DFT results

With the Boltzmann equation for a metal (r2SCAN, scaled by Ziman's formula, with PBEsol's spin-orbit correction), we obtain for monoclinic Sc6Sb5Te [C2/m, monoclinic] a phonon contribution to the resistivity at 77 K from Ziman's formula with the r2SCAN functional and any spin-orbit coupling (SOC) correction of 2.56 uOhm cm.